At the DFT-r2SCAN level, Ba4AgAuO6 (Cmcm) (at 300 K) shows a 3rd-order/2nd-order force ratio in percent for thermal displacements with classical statistics of 19, a 4ph percentage of the scattering rate of heat-carrying modes of 10 and a Wigner coherence term as a percentage of total κ_L of 12.

At the DFT-r2SCAN level, PuPt5 (F-43m) shows a max. atomic-sphere spin moment m_s of 4.46 μ_B.

According to DFT-r2SCAN, the silver copper fluoride Ag2CuF4 (C2/m, monoclinic) has a distance to the convex hull of 35 meV atom⁻¹, an atomisation energy per atom of 3.31 eV atom⁻¹ and a crystallographic density D_x of 6.55 g/cm³.

At the r²SCAN + spin-orbit coupling level, electrons in Cd2GeAs4 (Pnma) (remark: The undoped crystal's own electrons and holes change the coefficient by 10 μV/K or more up to 10¹⁸ per cm³ at 600 K and up to 10¹⁹ at 900 K, and the second set's often at heavier doping and lower temperature too. Those values hang on the gap, and on giving electrons and holes the same relaxation time. r2SCAN usually makes a gap too narrow. HSE06 gives these bands a gap of 0.66 eV) shows a peak relaxation-time-normalized power factor at 300 K with S at least 100 μV K⁻¹ in absolute value of 4.9 ×10¹⁰ W/(m K² s).